Simulation summary

At the r2SCAN, at 300 K with vibrations level, AlBO₄Pb (Pnma) shows a cell volume (28 atoms) of 328.4 Å³ and a volume per atom of 11.73 Å³.

At the DFT (PBEsol) level, CoFeNiPt (P2/m) shows a cell volume of 48.23 Å³ and a number of formula units Z of 1.

At the HSE06+D3 level, ScAg2 (I4/mmm) shows a cell volume (Z = 2) of 105.8 Å³.

At the r2SCAN+rVV10 level, NbS₃SeW (Pm) shows a cell volume (Z = 1) of 116.5 Å³ and a volume per atom of 19.42 Å³.

According to PET-OMat-S (machine-learned potential), Au₃CuPd₂SbSi₃ (Pm) has a cell volume of 174.3 Å³, a number of atoms in the cell of 10 and a volume per atom of 17.43 Å³.

At the r2SCAN meta-GGA level, Ir₈MoNiTa₂ (P3m1) shows a cell volume (12 atoms) of 183.1 Å³ and a volume per atom of 15.26 Å³.

At the MACE-MPA-0 (machine-learned potential) level, BaCaO₄Ru (I4mm) shows a cell volume (Z = 2) of 201.0 Å³.

At the DFT (PBEsol) level, As₄GeHg₂Sn (I4̄) shows a cell volume of 427.1 Å³ and a number of atoms in the cell of 16.